{"formula": "NbFeNi2", "sg": "P4/mmm", "xc": "r2SCAN+SOC", "theoretical (BH)_max [kJ/m³]": 9, "spin magnetization [T]": 0.22}